DFT results

Task: estimate the DFT (PBE) result for Nb7Fe6C8 (P6/m).
Answer: conventional cell volume (21 atoms) 237.5 Å³